Simulation summary

According to r²SCAN+U, harmonic, at constant volume, Ce1 F6 Mg1 [#148] has a phonon heat capacity at 298 K in the harmonic approximation (r2SCAN+U) of 171.2 J/(mol K).
At the r²SCAN+U, harmonic, at constant volume level, Al2 O8 P1 V1 [#5] shows a phonon heat capacity at 298 K in the harmonic approximation (r2SCAN+U) of 192 J/(mol K).